First-principles data

## NaZn4P3 in R-3m, rhombohedral
r2SCAN results
mean atoms-in-molecules (AIM) charge on Na: 0.85 e
mean atoms-in-molecules (AIM) charge on Zn: 0.65 e
mean atoms-in-molecules (AIM) charge on P: -1.15 e

## Sc3AlN4 in I4/mmm, tetragonal
r2SCAN results
lowest optical phonon frequency at Γ (imaginary shown as negative): -92.83 cm^-1

## Dy2CF2 in P-3m1, trigonal
HSE06 results
remark: 4f levels left out
calculated minimum direct energy gap: 2.05 eV

## Mo3Fe3C in Fd-3m, cubic
r2SCAN results
average Bader volume per Mo atom: 14.3 Å³
average Bader volume per Fe atom: 11.8 Å³
average Bader volume per C atom: 9.3 Å³

## Ti4N3 in R-3m, rhombohedral
PET-MAD-S 1.6 (machine-learned potential) results
remark: doubtful: the cell is unstable against strain in DFT
polycrystalline shear modulus in the Voigt-Reuss-Hill approximation: 117.3 GPa
Hill-averaged Young's modulus: 296.5 GPa
elastic stiffness constant C11: 401.8 GPa
elastic stiffness constant C12: 105.2 GPa
elastic stiffness constant C13: 122.3 GPa
elastic stiffness constant C33: 376.8 GPa

## Lu5BiTe4 in Immm
HLE17 results
calculated band gap Eg: 0.00 eV

## CaPt3Al2 in P6/mmm, hexagonal
r2SCAN results
calculated band gap Eg: 0.00 eV

## LaZnIn3 in I4mm, tetragonal
r2SCAN results
spectral width of the indefinite-permittivity range: 0.00 eV
absorptive part ε2 of the interband dielectric function averaged from 800 to 2500 nm: 47

## BaNd2CoS5 (101) surface in I4/mcm, tetragonal, outermost layer a half layer of S, subsurface Nd
r2SCAN results
surface formation energy: 0.80 J/m²

## dhcp palladium
r2SCAN results
TC: 416 K
magnetic transition temperature (MFA): 491 K
paramagnetic Curie temperature θp: 490 K
bandwidth of the spin-wave dispersion: 863 meV
experiment: Pd (Fm-3m): Curie-Weiss temperature -578 K (fitted above 1000 K)

## BaSeS3 in Pnma, orthorhombic
r²SCAN+rVV10 results
rms vibrational amplitude of barium along a single axis at T = 0 K: 0.043 Å
rms vibrational amplitude of selenium along a single axis at T = 0 K: 0.043 Å
rms vibrational amplitude of sulfur along a single axis at T = 0 K: 0.059 Å

## Ta3CuAl2C in Fd-3m
r2SCAN results
magnetic moment per atom: 0.00 μB per atom

## CaLaPd4Sn2 in P-6m2, hexagonal
r2SCAN results
heat of formation: -0.81 eV per atom

## BaRh2Ga2 in Fddd, orthorhombic
r2SCAN results
average Bader volume per Ba atom: 26.1 Å³
average Bader volume per Rh atom: 22.9 Å³
average Bader volume per Ga atom: 17.9 Å³

## Gd3FeO6 in Cmc2_1, orthorhombic, evaluated at temperature T = 600 K
r²SCAN+U results
upper cut-off frequency enclosing 50% of the integrated spectral thermal conductivity κ(ω): 51 cm^-1
upper cut-off frequency enclosing 90% of the integrated spectral thermal conductivity κ(ω): 149 cm^-1

## Zr5C3As2 in R-3m, rhombohedral
r2SCAN results
absorption cross section per unit volume of a small sphere in water from 400 to 700 nm: 13 μm²/μm³
absorption cross section per unit volume of a small sphere in water from 700 to 1350 nm: 7.1 μm²/μm³

## Fd-3m Bi2Ru2O7(111) on P63/mmc InSe(0001)
r²SCAN+rVV10 results
shortest nearest-neighbour distance across the interface: 2.98 Å
interfacial dipole: -0.212 eV

## K7AuH5 in Cmcm, orthorhombic
r²SCAN+rVV10 results
cell volume per atom: 25.9 Å³/atom

## CrMnAl4 in P4/mmm
r2SCAN results
g(EF): 0.31 per eV per atom

## LaVSi in P4/nmm, tetragonal
r2SCAN results
remark: metallic, and in good metals electrons carry most of the heat
ratio of bulk to shear moduli (K/G): 1.82
longitudinal sound velocity vL: 4.11 km s⁻¹
shear sound velocity: 2.32 km s⁻¹
Debye sound velocity vD: 2.58 km s⁻¹
Debye characteristic temperature: 274 K
minimum lattice contribution to the thermal conductivity: 0.62 W/m-K

## copper carbodiimide in R-3m, rhombohedral, uniaxially strained by -4.5% along [0001], zero transverse strain
PBEsol+DMFT results
max. long-lived d moment (PM state): 0.048 μ_B
max. d-shell μ_inst: 0.564 μ_B
ratio of the quasiparticle effective mass to the band mass: 1.056

## Y3InO6 in R-3, rhombohedral
fully quasi-harmonic phonons in HSE06 (with r²SCAN's k-mesh correction) results
full-QHA orientation-averaged linear expansion coefficient αL at 300 K with the HSE06 hybrid functional: 6.6 ×10⁻⁶ K⁻¹

## Co3Ge7 in Im-3m, cubic
r2SCAN results
phonon energy at which the cumulative resistivity at 77 K reaches 50% of its total: 16 meV

## Al3PAs2 in Imm2, orthorhombic
TPSS results
heat of formation: -0.54 eV per atom